DFT results

Ti6NbNi5 (Cmmm)
functional: r2SCAN
energy above hull (E_hull): 73 meV atom⁻¹
cohesive energy of the solid: 5.08 eV atom⁻¹
DOS(EF): 0.90 per eV per atom
unrenormalized Sommerfeld coefficient γ0: 25.6 mJ/(mol K²)
crystallographic density Dx: 6.69 g/cm3

Ti2As (I4/mmm)
functional: r2SCAN
energy above hull (E_hull): 5 meV atom⁻¹
cohesive energy of the solid: 5.01 eV atom⁻¹
DOS(EF): 0.60 per eV per atom
unrenormalized Sommerfeld coefficient γ0: 4.26 mJ/(mol K²)
crystallographic density Dx: 5.94 g/cm3

La2YBi3 (I4/mmm)
functional: r2SCAN+rVV10
energy above hull (E_hull): 22 meV atom⁻¹
cohesive energy of the solid: 4.64 eV atom⁻¹
DOS(EF): 0.10 per eV per atom
unrenormalized Sommerfeld coefficient γ0: 1.38 mJ/(mol K²)
crystallographic density Dx: 7.92 g/cm3
SOC-corrected formation energy: -1.218 eV atom⁻¹

Pr5Si3 (I4/mcm)
functional: r2SCAN
energy above hull (E_hull): 0.0 meV atom⁻¹
DOS(EF): 0.61 per eV per atom
unrenormalized Sommerfeld coefficient γ0: 11.52 mJ/(mol K²)
crystallographic density Dx: 5.98 g/cm3
net non-4f magnetic moment: 0.95 μB per formula unit

Y3Cu4Ga2 (C2/m)
functional: r2SCAN
energy above hull (E_hull): 27 meV atom⁻¹
cohesive energy of the solid: 4.18 eV atom⁻¹
DOS(EF): 0.66 per eV per atom
unrenormalized Sommerfeld coefficient γ0: 13.95 mJ/(mol K²)
crystallographic density Dx: 6.50 g/cm3

LaCuGaGe2 (I-4m2)
functional: r2SCAN
energy above hull (E_hull): 99 meV atom⁻¹
cohesive energy of the solid: 4.16 eV atom⁻¹
DOS(EF): 0.42 per eV per atom
unrenormalized Sommerfeld coefficient γ0: 4.95 mJ/(mol K²)
crystallographic density Dx: 7.12 g/cm3

TaCrMnGa (F-43m)
functional: r2SCAN
energy above hull (E_hull): 97 meV atom⁻¹
cohesive energy of the solid: 4.49 eV atom⁻¹
DOS(EF): 0.03 per eV per atom
unrenormalized Sommerfeld coefficient γ0: 0.28 mJ/(mol K²)
crystallographic density Dx: 10.82 g/cm3
SOC-corrected formation energy: -0.112 eV atom⁻¹

Y2Ni4CuSb3 (P-4m2)
functional: r2SCAN
energy above hull (E_hull): 50 meV atom⁻¹
cohesive energy of the solid: 4.43 eV atom⁻¹
DOS(EF): 0.51 per eV per atom
unrenormalized Sommerfeld coefficient γ0: 12.1 mJ/(mol K²)
crystallographic density Dx: 7.82 g/cm3
SOC-corrected formation energy: -0.593 eV atom⁻¹